DFT results

Within PET-OMat-S (machine-learned potential), wurtzite indium nitride is found to have a unit cell volume (4 atoms) of 64.35 Å³.

Within PET-OMat-S (machine-learned potential), TaZrN [P4/nmm] is found to have a unit cell volume (6 atoms) of 89.63 Å³.

Within PBE, Tc₂AlSi₂ [I4/mmm] is found to have a unit cell volume of 134.5 Å³, a number of atoms in the cell of 10 and a volume per atom of 13.45 Å³.

NdAlH₆ [R3̄m] was studied in SevenNet-l3i5 (machine-learned potential) (remark: not the ground state), where its unit cell volume (hexagonal axes) equals 222.2 Å³ and its number of atoms in the cell equals 24.

BeV2Si21O48 [C2] was studied in r2SCAN+rVV10, where its unit cell volume (144 atoms) equals 1790 Å³.

Within r2SCAN+rVV10, K₂CuVTe₄ [Fddd] is found to have a unit cell volume (64 atoms) of 2090 Å³.

Within r²SCAN, HgBeS2 [P-4m2] is found to have a unit cell volume (Z = 1) of 78.00 Å³.

AgBS₂ [I4̄2d] was studied in r²SCAN, where its unit cell volume equals 257.7 Å³, its number of formula units Z equals 4 and its volume per atom equals 16.11 Å³.